First-principles data

| Compound | Space group | System | Method | Result |
|---|---|---|---|---|
| TeSe | P1 | antimony substitutional on tellurium | the study of a defect (r²SCAN+rVV10, along one configuration coordinate) | room-temperature width of the acceptor's emission band 0.10 eV |
| Al16P8I13Br11 | P1 | tellurium substitutional on iodine | the study of a defect (r²SCAN, along one configuration coordinate) | room-temperature width of the acceptor's emission band 0.36 eV; defect's Huang-Rhys factor 11.5 |